First-principles data

Crystal, Symmetry, Functional, Result
SrCa2Zn2Ga2, "R-3m, No. 166", DFT (r2SCAN), states at the Fermi level per eV per atom of its element (Sr 4d) 0.38; states at the Fermi level per eV per atom of its element (Ca 3d) 0.47; states at the Fermi level per eV per atom of its element (Zn 3d) 0.010; states at the Fermi level per eV per atom of its element (Ga 4s) 0.008; states at the Fermi level per eV per atom of its element (Ga 4p) 0.43
ordered PbCdS1.5Te0.5, "Pm, No. 6", DFT (r2SCAN), shortest distance from Pb to its first shell of neighbours 2.738 Å; longest distance from Pb to its first shell of neighbours 3.090 Å